formula, space group, theory, result
CrPu3S8Tl4, R-3m, r2SCAN+rVV10, Cr–S nearest-neighbor distance 2.54 Å; Pu–S nearest-neighbor distance 2.75 Å; Tl–S nearest-neighbor distance 3.16 Å
Sr3Zn2Al3, Cmcm, r2SCAN, Zn–Al nearest-neighbor distance 2.58 Å; Sr–Zn nearest-neighbor distance 3.27 Å; Sr–Al nearest-neighbor distance 3.28 Å
AgCu2Mg6, Immm, r2SCAN, Cu–Cu nearest-neighbor distance 2.38 Å; Mg–Cu nearest-neighbor distance 2.59 Å; Mg–Ag nearest-neighbor distance 2.84 Å
AlGaPtRu, Pmmm, r2SCAN, Pt–Al nearest-neighbor distance 2.61 Å; Ru–Ga nearest-neighbor distance 2.61 Å
ZnNb4Se8, P63/mmc, r2SCAN, Nb–Se nearest-neighbor distance 2.57 Å; Zn–Se nearest-neighbor distance 2.62 Å
AgO6RuTe, P-31c, r2SCAN, Te–O nearest-neighbor distance 1.95 Å; Ru–O nearest-neighbor distance 1.96 Å; Ag–O nearest-neighbor distance 2.41 Å
Br4OsY4, C2/c, r2SCAN+rVV10, Y–Os nearest-neighbor distance 2.89 Å; Y–Br nearest-neighbor distance 2.95 Å
Cr2MnNa3Te6, C2/m, r2SCAN+rVV10, Cr–Te nearest-neighbor distance 2.76 Å; Mn–Te nearest-neighbor distance 2.82 Å; Na–Te nearest-neighbor distance 3.14 Å